Task: estimate the DFT-HSE06 result for YInTe2 (space group C2/m).
Answer: computed direct gap E_g^dir 1.05 eV, bandgap calculated with spin–orbit coupling (SOC) 0.93 eV and computed direct band gap with SOC 0.93 eV